Computed values

With r2SCAN, we obtain for LaZn2 in #189 an E_hull of 64 meV/atom, a cohesive energy of 2.63 eV per atom, a total density of states (TDOS) at E_F of 0.58 per eV per atom, a band value of the electronic specific heat coefficient of 4.11 mJ/(mol K²) and a calculated density of 6.79 g/cm³. Calculations on Pd4Si4Y3 in #71 with r2SCAN yield an E_hull of 19 meV/atom, a cohesive energy of 5.31 eV per atom, a total density of states (TDOS) at E_F of 0.54 per eV per atom, a band value of the electronic specific heat coefficient of 14.1 mJ/(mol K²) and a calculated density of 6.54 g/cm³. With r2SCAN, we obtain for CoRuSb6 in #12 an E_hull of 39 meV/atom, a cohesive energy of 3.43 eV per atom, a total density of states (TDOS) at E_F of 0.64 per eV per atom, a band value of the electronic specific heat coefficient of 12.08 mJ/(mol K²), a calculated density of 7.62 g/cm³ and an E_form (SOC) of -0.139 eV per atom. With r2SCAN, we obtain for PdS2 in Pnnm an E_hull of 87 meV/atom, a cohesive energy of 3.59 eV per atom, a total density of states (TDOS) at E_F of 0.48 per eV per atom, a band value of the electronic specific heat coefficient of 3.39 mJ/(mol K²) and a calculated density of 5.31 g/cm³. As measured, PdS2 (Pbca) has a density of 4.75 g/cm³. With r2SCAN, we obtain for Au3Bi in #166 an E_hull of 57 meV/atom, a cohesive energy of 3.09 eV per atom, a total density of states (TDOS) at E_F of 0.37 per eV per atom, a band value of the electronic specific heat coefficient of 3.44 mJ/(mol K²), a calculated density of 15.73 g/cm³ and an E_form (SOC) of 0.074 eV per atom. Calculations on Au4Ca3Mg4 in #71 with r2SCAN yield an E_hull of 13 meV/atom, a cohesive energy of 3.10 eV per atom, a total density of states (TDOS) at E_F of 0.43 per eV per atom, a band value of the electronic specific heat coefficient of 11.1 mJ/(mol K²), a calculated density of 6.61 g/cm³ and an E_form (SOC) of -0.677 eV per atom. With r2SCAN, we obtain for VRuRhIr in Pmmm an E_hull of 15 meV/atom, a cohesive energy of 6.26 eV per atom, a total density of states (TDOS) at E_F of 0.75 per eV per atom, a band value of the electronic specific heat coefficient of 7.04 mJ/(mol K²), a calculated density of 13.7 g/cm³ and an E_form (SOC) of -0.379 eV per atom. With r2SCAN, we obtain for Y6PtSe2S3 in C2/m an E_hull of 21 meV/atom, a cohesive energy of 5.72 eV per atom, a total density of states (TDOS) at E_F of 0.46 per eV per atom, a band value of the electronic specific heat coefficient of 12.8 mJ/(mol K²), a calculated density of 5.97 g/cm³ and an E_form (SOC) of -2.026 eV per atom. Calculations on As4Au4Ba3 in #12 with r2SCAN+rVV10 yield an E_hull of 57 meV/atom, a cohesive energy of 3.94 eV per atom, a total density of states (TDOS) at E_F of 0.15 per eV per atom, a band value of the electronic specific heat coefficient of 4.0 mJ/(mol K²), a calculated density of 8.94 g/cm³ and an E_form (SOC) of -0.835 eV per atom. Calculations on AlSc6Si2 in #71 with r2SCAN yield an E_hull of 29 meV/atom, a cohesive energy of 4.70 eV per atom, a total density of states (TDOS) at E_F of 0.69 per eV per atom, a band value of the electronic specific heat coefficient of 14.67 mJ/(mol K²) and a calculated density of 3.14 g/cm³. Calculations on Ga2Ir2Y in #139 with r2SCAN yield an E_hull of 90 meV/atom, a cohesive energy of 5.53 eV per atom, a total density of states (TDOS) at E_F of 0.63 per eV per atom, a band value of the electronic specific heat coefficient of 7.35 mJ/(mol K²), a calculated density of 11.25 g/cm³ and an E_form (SOC) of -0.717 eV per atom. Calculations on Mo5V in #65 with r2SCAN yield an E_hull of 0.0 meV/atom, a cohesive energy of 5.55 eV per atom, a total density of states (TDOS) at E_F of 0.48 per eV per atom, a band value of the electronic specific heat coefficient of 6.84 mJ/(mol K²) and a calculated density of 9.65 g/cm³.